First-principles data

At the r2SCAN meta-GGA level, TiV2C (space group Cmcm) shows a unit cell volume (16 atoms) of 183.2 Å³.
At the WC level, In3GaPAs3 (space group Pmm2) shows a conventional cell volume of 211.7 Å³ and a number of formula units Z of 1.
At the GGA-PBEsol level, ThPt5Sn (space group R-3) shows a conventional cell volume (hexagonal axes) of 765.7 Å³ and a number of atoms in the cell of 42.
According to optB88-vdW, YInCu (space group I4mm) has a volume of the conventional unit cell (6 atoms) of 128.5 Å³.